Computed values

We ran DFT (r2SCAN) on the hexagonal Laves phase Fe2Ta(0001) surface and found that its ΔE_O* (r2SCAN) is -2.389 eV.